First-principles data

With DFT (r2SCAN), we obtain for the (110) surface of Y₂Co₃Si₅ (yttrium cobalt silicide) in C2/c (outermost layer Si, subsurface 2 Co) a work function of 4.63 eV.